{"compound": "Au2Sr", "space_group": "P6/mmm", "method": "r²SCAN", "elastic tensor component C11 [GPa]": 112, "elastic tensor component C12 [GPa]": 87.2, "elastic tensor component C13 [GPa]": 35.1, "elastic tensor component C33 [GPa]": 56.1, "elastic tensor component C44 [GPa]": 22.1}